DFT-r2SCAN run on YBiAl2O6 (space group Pmn21) finished: net magnetic moment = 0.00 μB/atom
DFT-r2SCAN run on CrPd6Cu (space group P4/mmm) finished: bulk modulus = 173 GPa
r2SCAN+rVV10 run on Rh(111)/β-NaFeO2-type LiGaO2(010) finished: spacing = 1.86 Å
DFT-r2SCAN run on HfTaGa6 (space group P4/mmm) finished: electrons per atom (filled shells, Ga 4p) = 2.0, band centre from the Fermi level (filled shells, Ga 4p) = -4.27 eV
r2SCAN+rVV10 with HSE06 band edges run on defect chalcopyrite ZnGa2Te4 (space group I-4), Al on Zn's site, in the growth that favours it most (remark: further charges may be stable) finished: formation energy with Fermi level at valence band top (charge +1) = -0.64 eV
DFT-r2SCAN run on Nb2VCo9 (space group P4/mmm) finished: states at the Fermi level per eV per atom of its element (Nb 4d) = 0.11, states at the Fermi level per eV per atom of its element (V 3d) = 0.23, states at the Fermi level per eV per atom of its element (Co 3d) = 0.64
DFT-r2SCAN run on Tm3Ir (space group Pnma), (100) facet, terminated by 2 Tm, with Ir beneath finished: tensile surface stress averaged over directions = 0.9 N/m
DFT-r2SCAN run on YTa7O19 (yttrium heptatantalate) (space group P-6c2) finished: rms displacement at 298 K (Y, c) = 0.094 Å, rms displacement at 298 K (Y, perpendicular to c) = 0.074 Å, rms displacement at 298 K (Ta, c) = 0.057 Å, rms displacement at 298 K (Ta, perpendicular to c) = 0.066 Å, rms displacement at 298 K (O, c) = 0.083 Å, rms displacement at 298 K (O, perpendicular to c) = 0.083 Å
DFT-r2SCAN run on Ca4PtAu2 (space group R-3m) finished: mean Bader charge (Ca) = 1.34 e, mean Bader charge (Pt) = -1.75 e, mean Bader charge (Au) = -1.81 e
r2SCAN+U+rVV10 run on CaMnI4 (space group C2/m) finished: mean Bader charge (Ca) = 1.51 e, mean Bader charge (Mn) = 1.23 e, mean Bader charge (I) = -0.68 e
r2SCAN+rVV10 run on ZnBe2Te3 (space group Cc) finished: bulk modulus = 58 GPa
DFT-r2SCAN run on Y2Si3O3N4 (space group P-421m) finished: electronic permittivity = 4.18, ionic permittivity = 8.91, refractive index = 2.04, birefringence = 0.002, reflectance below the gap = 0.118, electronic polarisability = 17.3 Å³ per formula unit
DFT-r2SCAN run on Sr6PtAg5 (space group Cmmm) finished: nearest neighbours (Sr–Pt) = 3.23 Å, nearest neighbours (Sr–Ag) = 3.28 Å
DFT-r2SCAN run on InNbTeO5(TeO3) (space group Pca2_1), neutral Vac_Te, site 4a at 0.21 0.75 0.15, Te-rich finished: formation energy = 5.71 eV
r2SCAN+rVV10 run on Sr2AgAuAs2 (space group P-6m2) finished: reflectance (450 nm) = 49 %, reflectance (550 nm) = 47 %, reflectance (633 nm) = 38 %, reflectance (650 nm) = 37 %
r2SCAN+rVV10 run on CaY5Bi6 (space group C2/m) finished: density = 7.63 g/cm³, energy above competing phases = 13 meV/atom, cohesive energy = 4.36 eV/atom, states at Fermi level = 0.21 per eV per atom
r2SCAN+U run on HgFePuO6 (space group P-31c) finished: magnetisation = 0.59 T
r2SCAN+rVV10 run on stannite-type Cu2CdGeTe4(001) on top of cubic K2O(110) finished: work of separation = 0.93 J/m², shortest distance across = 1.81 Å, interface dipole = 2.66 eV
r2SCAN+U+rVV10 run on MnC6O6N2H6S2F6 (space group P-1) finished: shear modulus = 7.3 GPa, Young's modulus = 18.6 GPa, Poisson ratio = 0.26, density = 2.14 g/cm³, hydrostatic bulk modulus = 12.0 GPa, universal anisotropy index = 4.2
r2SCAN+rVV10 run on C15H10AgN5O4 (space group P21), (001) surface, ending in H (out of CH) over H, C, C (out of CH) and H finished: cleavage energy = 17.0 meV/Å², tensile surface stress averaged over directions = 0.0 N/m
DFT-r2SCAN run on FeCo3 (space group P4/nmm) finished: volume = 11.2 Å³/atom
DFT-r2SCAN run on Be2Al2CSeS2 (space group P-4m2) finished: formation energy = -0.87 eV/atom
r2SCAN+rVV10 run on YZn3P3 (space group P6_3/mmc) finished: volume = 19.1 Å³/atom
DFT-r2SCAN run on La4YSn3 (space group I4/mcm) finished: sizes of spin moments (with spin-orbit coupling, Y) = 0.33 μB, net spin moment (with spin-orbit coupling) = 1.59 μB per formula unit